DFT results

Calculations on Im-3m Ta(100) on Pnnm CuSe2(010) with r2SCAN+rVV10 yield a work of separation of 4.77 J m-2, a smallest cross-interface atomic separation of 2.61 Å and a Φ(Ta) − Φ(CuSe2) of -1.41 eV.
With r2SCAN+rVV10, we obtain for the Fm-3m NdS(100)/Im-3m Mo(110) interface, fit 2 a work of separation of 1.94 J m-2, a smallest cross-interface atomic separation of 2.58 Å and a Φ(NdS) − Φ(Mo) of -2.12 eV.
With r2SCAN+rVV10, we obtain for the Pnma Tl2BeF4(001)/P63/mmc MoS2(0001) interface a work of separation of 0.263 J m-2, a smallest cross-interface atomic separation of 3.27 Å and an interface dipole potential step ΔV of -0.0358 eV.
Calculations on the interface between TiN(001) and ZrO2(001) (tetragonal zirconia type) with r2SCAN+rVV10 (remark: this method failed a lab check: a work of adhesion's change between two substrates) yield a work of separation of 1.19 J m-2, a work of adhesion Wad (at most 2γ_metal) of 1.19 J m-2 and an equilibrium contact angle of 110 deg.
Calculations on the P63/mmc Li3P(0001)/P21/c Ba2TiO4(001) interface, fit 2 with r2SCAN+rVV10 yield a work of separation of 1.09 J m-2, a smallest cross-interface atomic separation of 1.89 Å and an interface dipole potential step ΔV of 1.38 eV.
Calculations on the Pnnm OsAs2(010)/F-43m GaAs(110) interface with r2SCAN+rVV10 yield a work of separation of 1.62 J m-2, a smallest cross-interface atomic separation of 2.48 Å and an interface dipole potential step ΔV of 0.0129 eV.
With r2SCAN+rVV10, we obtain for the Cmcm SrSn(010)/Fm-3m Cu(111) interface a work of separation of 1.48 J m-2, a smallest cross-interface atomic separation of 2.68 Å and a Φ(SrSn) − Φ(Cu) of -3.00 eV.
Calculations on the Fd-3m PrMg2(111)/Fd-3m Bi2Ru2O7(111) interface with r2SCAN+rVV10 yield a work of separation of 3.56 J m-2, a smallest cross-interface atomic separation of 1.96 Å and a Φ(PrMg2) − Φ(Bi2Ru2O7) of -0.44 eV.